Computed values

We ran PET-OMAD-S+D3(BJ) (machine-learned potential) on Al2TeSe (No. 160) and found that its unit cell volume (hexagonal axes) is 311.9 Å³ and its number of formula units Z is 3.
We ran PBEsol on intermetallic MgRhNiIn (No. 216) and found that its unit cell volume is 237.9 Å³ and its number of atoms in the cell is 16.
We ran PBEsol on L1₀-ordered AuAg and found that its cell volume V is 33.83 Å³, its number of atoms in the cell is 2 and its volume per atom is 16.91 Å³.
We ran SOGGA11 on Sc6As2PSb3 (No. 12) and found that its unit cell volume is 558.0 Å³ and its number of formula units Z is 2.
When the barium gallium oxide Ba6Ga3O (No. 4) is calculated with r2SCAN, the unit cell volume is 781.8 Å³ and the number of atoms in the cell is 20.
We ran r2SCAN on the palladium telluride Pd3Te2 (No. 63) and found that its cell volume is 396.6 Å³ and its number of formula units Z is 4.
When CaMnNH (P4/nmm) is calculated with r2SCAN+rVV10, the volume of the conventional unit cell (Z = 2) is 95.92 Å³ and the volume per atom is 11.99 Å³.
We ran PBEsol on cubic Al3Pu and found that its cell volume (4 atoms) is 74.49 Å³.